compound  space group  theory  colour CIELAB (L*)  colour CIELAB (a*)  colour CIELAB (b*)  colour CIELAB (C*)
WIr  P4/mmm  DFT-r2SCAN  80  2  -4  4
Y2Al2Sn  P4/mbm  DFT-r2SCAN  79  0.00  3  3
Au3 Ga1 Y2 Zn4  #115  DFT-r2SCAN  81  6  15  16
Au1 Ga1 Pd2  #69  DFT-r2SCAN  83  0.00  4  4